According to DFT (r2SCAN), Sr6In5Sn in Cmmm has an Im ε_inter at ħω = 0.5 eV of 58, an Im ε_inter at ħω = 0.75 eV of 32, an Im ε_inter at ħω = 1 eV of 23, an Im ε_inter at ħω = 1.25 eV of 20, an Im ε_inter at ħω = 1.5 eV of 17 and an Im ε_inter at ħω = 2 eV of 9.2.